Calculated properties

Task: estimate the r2SCAN+SOC result for Zn7P10 (Fdd2).
Answer: undoped Seebeck coefficient at 900 K -431 μV/K

Q: What does r2SCAN+rVV10 with HSE06 band edges give for I4/mcm CuAl2(110) on Fddd RuGa2(010) (remark: this method failed a lab check: a barrier's change between two metals on one substrate)?
A: The ΦBn is 0.766 eV and the ΦBp is -0.176 eV.

Task: estimate the r2SCAN result for Ce2H2SeTe (No. 164).
Answer: theoretical density 6.56 g/cc

Q: What does r2SCAN+rVV10 give for C28H16Cu2F8N2O10 (No. 2)?
A: The net magnetic moment of the monolayer is 1 μB per formula unit, the monolayer thickness excluding van der Waals radii is 8.35 Å, the bulk interlayer spacing is 6.77 Å and the shortest interlayer contact is 1.64 Å.

Task: estimate the r2SCAN+rVV10 result for P63/mmc Na3P(10-10) on F-43m BP(110).
Answer: ideal work of separation 0.79 J m-2, shortest film–substrate distance 2.16 Å and interface dipole (ID) -2.58 eV

Task: estimate the r2SCAN result for NiPtSr2 (No. 38).
Answer: absorption cross section per particle volume (C_abs/V) for a small sphere immersed in water, 400 to 700 nm 19 μm²/μm³ and absorption cross section per particle volume (C_abs/V) for a small sphere immersed in water, 700 to 1350 nm 8.4 μm²/μm³

Task: estimate the r2SCAN result for C3PbTi4 (No. 166).
Answer: bulk modulus 169 GPa

Task: estimate the r2SCAN result for PtSnO4 (P2/m).
Answer: ωLO,max 748 cm^-1

Q: What does HSE06 give for CsRbSe (No. 62)?
A: The calculated smallest valence-to-conduction band separation at the same k-point is 2.95 eV and the calculated band gap in the presence of spin-orbit coupling is 2.90 eV.

Q: What does r2SCAN+rVV10 give for BiBr6CsTl2 (No. 146)?
A: The energy above the ground-state hull is 74 meV/atom, the cohesive energy per atom is 2.79 eV/atom, the theoretical density is 5.05 g/cc and the spin-orbit-corrected formation energy per atom is -1.020 eV/atom.

Q: What does r2SCAN give for C3S3Sc4Y2 (No. 15)?
A: The me* is 0.32 m0.

Q: What does r2SCAN+rVV10 give for GeHfS3 (No. 62) (at 600 K)?
A: The Λ_median of heat-carrying phonons is 9.5 nm, the v_median of heat-carrying phonons is 1.8 km/s and the τ_median of heat-conducting phonons is 4.4 ps.

Q: What does r2SCAN+U give for Sr3NiGe2O8 (P-3m1)?
A: The in-plane electron effective mass m*ab is 3.8 m0.

Q: What does r2SCAN+rVV10 shifted to the HSE06 gap give for ClI2Rb3 (No. 164)?
A: The ordinary refractive index at 589 nm is 1.69 and the nc(589 nm) is 1.70.

Q: What does r2SCAN with HSE06 band edges give for the point defect Te_Sb in BCa3O3Sb (No. 194)?
A: The ZPL for capture of a valence-band hole (initial charge state 0) is 2.62 eV, the Franck–Condon shift for hole capture at charge 0 is 0.40 eV, the mean phonon energy ħω for hole capture at q = 0 is 53 meV, the lower limit of the Huang-Rhys parameter for hole capture at q = 0 is 7.5 and the Eem (radiative h⁺ capture, initial charge 0) is 2.23 eV.

Task: estimate the r2SCAN+U result for K2Fe(SO4)2·2H2O (P-1).
Answer: Vzz at the Fe nucleus 19.0 ×10²¹ V/m² and electric field gradient asymmetry η at the iron nucleus 0.41